{"compound": "hexagonal W2Mn3Si", "space_group": "P63/mmc, #194", "method": "r2SCAN with spin-orbit coupling, self-consistent", "magnetic anisotropy constant K (r²SCAN, self-consistent) [MJ/m³]": 6.03, "E_MCA per magnetic atom (self-consistent r2SCAN+SOC) [meV]": 0.9539}